Simulation summary

formula & space group & experiment & method & result \\
\hline
K3V2Cl9 & P63/mmc & - & r2SCAN with spin–orbit coupling & spin magnetization 0.13 T \\
silver technetium chloride (Ag$_{2}$TcCl$_{6}$) & #148 & - & HSE & calculated smallest direct band-gap energy E$_{g}$,dir 2.69 eV; calculated energy gap including spin-orbit interaction 2.60 eV \\
beta-Ga$_{2}$Se$_{3}$ & - & Ga2Se3 (phase not stated): cohesive energy = 3.37 eV per atom (heats of formation) & r2SCAN+rVV10 & mass per unit volume 5.08 g/cm^3; decomposition energy (negative if stable) -24 meV per atom; energy of cohesion 3.53 eV atom⁻¹ \\
Nb2MoS6 & Cm & - & r2SCAN+D3(BJ) & mass per unit volume 4.656 g/cm^3; mean nearest-neighbour distance 2.432 Å; lattice parameter a 12.25 Å; lattice constant b 3.277 Å; cell parameter along the c axis 9.689 Å; β angle of the conventional unit cell 119.6 deg \\